First-principles data

Calculations on SiGeS4 [P2_1] with PBE0 (remark: doubtful: it includes the strain energy of another functional's geometry) yield an excess enthalpy over a mechanical mixture of P21/c SiS2 and P21/c GeS2 of -0.358 meV atom⁻¹.